Computed values

crystal; symmetry; method; remark; result
Ir2TiAl4; R-3m; HSE06; -; "cell volume (hexagonal axes) 319.8 Å³; number of atoms in the cell 21"
B2 O5 Th1; P2_1/c; HSE06; -; "cell volume 321.3 Å³; number of atoms in the cell 32; volume per atom 10.04 Å³"
GdAs; Fm-3m; SevenNet-0 (machine-learned potential); -; "cell volume (8 atoms) 205.0 Å³; volume per atom 25.62 Å³"
Pb1 S4 Sr3; I4/mmm; r²SCAN; -; "cell volume 875.5 Å³; number of atoms in the cell 32"
Hg1 O14 P4 V2; P-1; PBEsol+U; doubtful; "cell volume 250.5 Å³; number of formula units Z 1"
Li1 Pd5; Cmmm; r²SCAN; -; cell volume (Z = 2) 173.8 Å³
Ca2 Cd1 S4 Zn1; Pmm2; HSE06; -; cell volume (8 atoms) 213.3 Å³
Ni2 Pt1 Sn4; C2/m; r²SCAN+rVV10; -; "cell volume 259.6 Å³; number of formula units Z 2"